Crystal; Space group; Theory; Electrical resistivity at 300 K [μΩ·cm]
Nb2Se; C2/m; DFT-r2SCAN; 110.0